Computed values

When CuMnF6 (copper manganese fluoride) (P-1) is calculated with r²SCAN+U, the shear modulus is 26 GPa and the elastic modulus (E) is 65 GPa.
When intermetallic Ca3PtAg2 (Cmmm) is calculated with r2SCAN, the shear modulus is 21.4 GPa, the elastic modulus (E) is 56.0 GPa, the lateral contraction ratio ν is 0.31, the density is 6.26 g/cm3, the bulk modulus (K) is 49.1 GPa and the universal anisotropy index (5G_V/GR + KV/KR − 6) is 0.21.
We ran r2SCAN on BiMg2O4 (C2/m) and found that its shear modulus is 50.9 GPa, its elastic modulus (E) is 133 GPa, its lateral contraction ratio ν is 0.31, its density is 5.37 g/cm3, its bulk modulus (K) is 114 GPa and its universal anisotropy index (5G_V/GR + KV/KR − 6) is 0.61.
When Nb2Se (niobium selenide) (C2/m) is calculated with r2SCAN, the shear modulus is 59.2 GPa, the elastic modulus (E) is 154 GPa, the lateral contraction ratio ν is 0.30, the density is 7.81 g/cm3, the bulk modulus (K) is 127 GPa and the universal anisotropy index (5G_V/GR + KV/KR − 6) is 0.17.
We ran r²SCAN+rVV10 on CsInSb4 (cesium indium antimonide) (Fdd2) and found that its shear modulus is 13 GPa and its elastic modulus (E) is 35 GPa.
When B11 TiAu is calculated with r2SCAN, the shear modulus is 68.5 GPa, the elastic modulus (E) is 179 GPa, the lateral contraction ratio ν is 0.31, the density is 12.1 g/cm3, the bulk modulus (K) is 156 GPa and the universal anisotropy index (5G_V/GR + KV/KR − 6) is 1.2.
When Dy3Ni7B2 (dysprosium nickel boride) (P63/mmc) is calculated with r2SCAN, the shear modulus is 75.1 GPa, the elastic modulus (E) is 193 GPa, the lateral contraction ratio ν is 0.29, the density is 9.83 g/cm3, the bulk modulus (K) is 151 GPa and the universal anisotropy index (5G_V/GR + KV/KR − 6) is 0.04.
When intermetallic Ca2Ag3ZnAl4 (P-4m2) is calculated with r2SCAN, the shear modulus is 24.9 GPa, the elastic modulus (E) is 66.7 GPa, the lateral contraction ratio ν is 0.34, the density is 4.71 g/cm3, the bulk modulus (K) is 68.2 GPa and the universal anisotropy index (5G_V/GR + KV/KR − 6) is 0.20.
We ran r2SCAN on Zr4C2SbSe (P-6m2) and found that its shear modulus is 77.2 GPa, its elastic modulus (E) is 198 GPa, its lateral contraction ratio ν is 0.28, its density is 7.08 g/cm3, its bulk modulus (K) is 151 GPa and its universal anisotropy index (5G_V/GR + KV/KR − 6) is 0.71.
We ran r2SCAN on UVC2 (uranium vanadium carbide) (Pnma) and found that its shear modulus is 140 GPa, its elastic modulus (E) is 353 GPa, its lateral contraction ratio ν is 0.26, its density is 10.9 g/cm3, its bulk modulus (K) is 243 GPa and its universal anisotropy index (5G_V/GR + KV/KR − 6) is 0.28.
When AgZn2InS4 (I-42m) is calculated with LDA, the shear modulus is 26 GPa and the elastic modulus (E) is 70 GPa.
When Bi2Ge3Te6 (R3m) is calculated with r²SCAN+rVV10, the shear modulus is 21 GPa and the elastic modulus (E) is 52 GPa.